Computed values

A15 Fe (Pm-3n) | DFT-PBEsol | 300 K current-weighted mean free path of conduction electrons: 6.6 nm | transport spin polarization P (majority minus minority): -17 %